Simulation summary

orthorhombic Lu₂S₃ (lutetium sesquisulfide) in Pnma, orthorhombic | PET-OMat-S+D3(BJ) (machine-learned potential) | unit-cell volume (20 atoms): 392.1 Å³
tetragonal UPdSb₂ in P4/nmm, tetragonal | PBEsol | volume of the unit cell: 174.8 Å³ | number of formula units Z: 2
L1₁-ordered PtCu | PBE | cell volume (hexagonal axes, 6 atoms): 84.27 Å³
hexagonal Ca₃TiCAs₂ in P6̄m2, hexagonal | PBE | unit cell volume (7 atoms): 162.8 Å³
cubic LaCu₅ in F4̄3m, cubic | rSCAN | unit cell volume: 366.7 Å³ | number of atoms in the cell: 24
Pd8GeSi7 in Pm | PBEsol | unit cell volume: 235.2 Å³ | number of atoms in the cell: 16
quartz (silicon(IV) oxide) in P3₂21, trigonal | rigid-ion Morse (force field) | unit-cell volume: 114.1 Å³ | number of formula units Z: 3
CsNa7Mn2O6 in C2/m | PBE+U | conventional cell volume: 560.3 Å³ | number of formula units Z: 2
monoclinic CuInGe₂P₄ in Pc, monoclinic | r2SCAN+rVV10 | unit cell volume: 326.1 Å³ | number of atoms in the cell: 16
triclinic V₁₃Mo₂ in P1̄, triclinic | r2SCAN | cell volume (Z = 1): 205.7 Å³ | volume per atom: 13.71 Å³
Mn2Co8AlIn5 in P2/m | SevenNet-0 (machine-learned potential) | unit cell volume: 223.1 Å³ | number of formula units Z: 1
tetragonal Ta₂Pd in P4/nmm, tetragonal | r2SCAN | unit cell volume: 101.5 Å³ | number of atoms in the cell: 6
tetragonal CoNiP in P4/nmm, tetragonal | PBEsol | unit cell volume (6 atoms): 63.28 Å³
face-centered cubic elemental rhodium | SCAN | cell volume (4 atoms): 55.02 Å³
monoclinic Pb₃SnSe₄ in C2/m, monoclinic | vdW-DF-cx | conventional cell volume (16 atoms): 464.3 Å³
orthorhombic CO (carbon monoxide) in Pnma, orthorhombic | HSE06+D3 | volume of the unit cell: 175.7 Å³ | number of atoms in the cell: 8
cubic RbNa in Pm3̄m, cubic | optB88-vdW | unit cell volume: 111.0 Å³ | number of atoms in the cell: 2
tetragonal Pa₄N₅Te₃ in P4/nmm, tetragonal | r2SCAN | cell volume V: 500.2 Å³ | number of atoms in the cell: 24 | volume per atom: 20.84 Å³
monoclinic SnPtSSe₃ in Cm, monoclinic | PET-OMAD-S+D3(BJ) (machine-learned potential) (remark: doubtful: it relaxed to a cell whose proportions differ from the given one's by over 8%) | unit-cell volume: 252.5 Å³ | number of formula units Z: 2
orthorhombic CaCu₃Zn₂ in Cmmm, orthorhombic | PBEsol | unit cell volume (12 atoms): 184.1 Å³ | volume per atom: 15.34 Å³
tetragonal Si₃Ge in P4̄m2, tetragonal | CHGNet 0.3.0 (machine-learned potential) | conventional cell volume: 84.72 Å³ | number of formula units Z: 1 | volume per atom: 21.18 Å³
MgSc3Ni2 in P4/mmm | r2SCAN+rVV10 | volume of the conventional unit cell: 108.5 Å³ | number of atoms in the cell: 6 | volume per atom: 18.08 Å³
monoclinic NaGe₃SbTe₅ in Cm, monoclinic | r2SCAN+rVV10 | cell volume (Z = 2): 573.0 Å³
cubic Ba₂RuFeSe₆ in Fm3̄m, cubic | PBEsol | unit cell volume (Z = 4): 950.1 Å³ | volume per atom: 23.75 Å³
cubic Co₇Pd in Fm3̄m, cubic | r2SCAN | volume of the conventional unit cell: 366.7 Å³ | number of atoms in the cell: 32 | volume per atom: 11.46 Å³
cubic Co₃PdC in Pm3̄m, cubic | HISS | volume of the conventional unit cell: 58.16 Å³ | number of formula units Z: 1
orthorhombic Sn₃ZnO₄ in Pmm2, orthorhombic | r2SCAN+D3(BJ) | unit cell volume (8 atoms): 136.2 Å³
monoclinic Cs₃FeO₃ in P2₁/c, monoclinic | r2SCAN | unit cell volume: 665.3 Å³ | number of formula units Z: 4 | volume per atom: 23.76 Å³
trigonal MgZn₃Se₂Te₂ in P3m1, trigonal | vdW-DF-cx | unit cell volume: 219.2 Å³ | number of formula units Z: 1
monoclinic MgCdAgInS₄ in Cm, monoclinic | r2SCAN | cell volume: 388.2 Å³ | number of formula units Z: 2
tetragonal Mg₂Zr₂Li in I4/mmm, tetragonal | r2SCAN | unit cell volume (Z = 2): 210.8 Å³ | volume per atom: 21.08 Å³
RhCd2 in P4/mmm | MACE-MPA-0 (machine-learned potential) | unit-cell volume (3 atoms): 65.81 Å³ | volume per atom: 21.94 Å³